triclinic MnBi2TlO6 (space group P1, No. 1) | r2SCAN+U | absolute value of the spin moment μS at the Mn site (SOC included): 3.35 μB
monoclinic MnPuO6H2 (space group Cm, No. 8) | r2SCAN+U | distance to the convex hull: 187 meV/atom | density ρ: 5.84 g/cm^3
tetragonal NbNdNaKO5 (101) surface (space group P4/nmm, No. 129), terminated by a half-occupied layer of Na over a half-occupied layer of Na and 2 O | r²SCAN (remark: 4f levels left out) | empty surface state depth below EC: 0.15 eV | directionally averaged tensile surface stress: -0.3 N/m
rhombohedral ordered Sn0.6Ge0.1Si0.3 (space group R3m, No. 160) | PET-OMAD-S (machine-learned potential) | bulk modulus K: 51 GPa
CaCoCu2 (space group R3m) | r²SCAN | calculated band gap: 0.00 eV
P213 RhSi(110) on I-42d ZnGeAs2(110) | r2SCAN+rVV10 | shortest interatomic distance across the interface: 2.34 angstrom | interface dipole: 0.436 eV
B3 BeTe, +3.38% [110]/[001] shear strain | HLE17 | calculated direct band gap: 4.015 eV; vs lab value: unstrained BeTe (F-43m): smallest direct gap = 4.2 eV
(SiO2)0.788(Sc2O3)0.164(Ta2O5)0.048 glass | r²SCAN (remark: a learned potential made the glass) | energy of formation (E_form): -3.094 eV atom⁻¹
tetragonal Na2KPO4 (space group I-42m, No. 121) | MACE-MPA-0 (machine-learned potential) (remark: without LO-TO splitting) | highest phonon wavenumber at q = 0 (without LO–TO splitting): 940 cm⁻¹
orthorhombic SnNi2Sc2 (space group Cmmm, No. 65) | HSE | DOS within ~0.2 eV of EF: 0.390 states/eV per atom
rhombohedral ScPSe3 (space group R-3, No. 148) | r2SCAN+rVV10 | optical reflectivity R at 450 nm: 33 % | optical reflectivity R at 550 nm: 23 % | optical reflectivity R at 633 nm: 18 % | optical reflectivity R at 650 nm: 17 %
C5H12ClN (space group P21/c) | r2SCAN+SOC | valence-band spin splitting: 0.00 meV | spin-splitting parameter α of the valence band: 0.00 eV Å | CB spin splitting: 0.00 meV | coefficient α of the linear-in-k spin splitting in the conduction band: 0.00 eV Å
Ca2AgF6 (space group P42/mnm) | r²SCAN | band-gap shift per unit pressure: 10.9 meV/GPa | calculated dE_g/d ln V: -0.80 eV | calculated direct band gap deformation potential ∂Eg,dir/∂ln V: -0.78 eV | volume scaling exponent of the magnetic moment: 0.06 | bulk modulus: 73.4 GPa
triclinic C22H18CuEr2N2O18 (space group P-1, No. 2) | r2SCAN+rVV10 (remark: 4f levels left out) | distance to the convex hull: 156 meV/atom | density ρ: 2.64 g/cm^3 | net magnetic moment excluding 4f moments: 1 μB per formula unit
monoclinic Zn2CuCa8 (space group Cm, No. 8) | r²SCAN | electron population outside the atomic regions per formula unit: 0.26
KCeAlS4 (space group P21/m) | r2SCAN+rVV10 | distance to the convex hull: 78 meV/atom | energy of cohesion: 4.73 eV atom⁻¹ | density ρ: 3.21 g/cm^3